{"compound": "RbHTe", "space_group": "Amm2", "method": "r²SCAN with spin–orbit coupling", "r2SCAN Eg w/ SOC [eV]": 0.47}
{"compound": "AgUVO6", "space_group": "P2_1/c", "method": "r²SCAN with spin–orbit coupling", "r2SCAN Eg w/ SOC [eV]": 1.58}
{"compound": "C12H15NOS", "space_group": "P-1", "method": "r²SCAN with spin–orbit coupling", "r2SCAN Eg w/ SOC [eV]": 2.56}
{"compound": "C20H12F4N2", "space_group": "P2_1/c", "method": "r²SCAN with spin–orbit coupling", "r2SCAN Eg w/ SOC [eV]": 2.07}
{"compound": "Mg2(BO3)F", "space_group": "R-3c", "method": "r²SCAN with spin–orbit coupling", "r2SCAN Eg w/ SOC [eV]": 5.06}
{"compound": "NaLi3Zr2S6", "space_group": "C2/m", "method": "r²SCAN with spin–orbit coupling", "r2SCAN Eg w/ SOC [eV]": 1.55}
{"compound": "colquiriite-type LiCaGaF6", "method": "r²SCAN with spin–orbit coupling", "r2SCAN Eg w/ SOC [eV]": 7.68}
{"compound": "TaS2Br", "space_group": "Cmcm", "method": "r²SCAN with spin–orbit coupling", "r2SCAN Eg w/ SOC [eV]": 0.64}
{"compound": "Zr3Ru4Sn", "space_group": "R-3m", "method": "r²SCAN with spin–orbit coupling", "r2SCAN Eg w/ SOC [eV]": 0.09}
{"compound": "Ge3(BF4)F5", "space_group": "P2_1/c", "method": "r²SCAN with spin–orbit coupling", "r2SCAN Eg w/ SOC [eV]": 5.50}
{"compound": "Ag2HgSiO4", "space_group": "Fmm2", "method": "r²SCAN with spin–orbit coupling", "r2SCAN Eg w/ SOC [eV]": 0.00}
{"compound": "LaAgW2O8", "space_group": "P-1", "method": "r²SCAN with spin–orbit coupling", "r2SCAN Eg w/ SOC [eV]": 2.05}
{"compound": "CsK2Sr2Cl7", "space_group": "C2/m", "method": "r²SCAN with spin–orbit coupling", "r2SCAN Eg w/ SOC [eV]": 5.37}
{"compound": "K2Si4O9", "space_group": "P-1", "method": "r²SCAN with spin–orbit coupling", "r2SCAN Eg w/ SOC [eV]": 5.20}
{"compound": "Ta3TeI7", "space_group": "P6_3mc", "method": "r²SCAN with spin–orbit coupling", "r2SCAN Eg w/ SOC [eV]": 0.66}
{"compound": "K2PtAs2Se6", "space_group": "P-3", "method": "r²SCAN with spin–orbit coupling", "r2SCAN Eg w/ SOC [eV]": 0.82}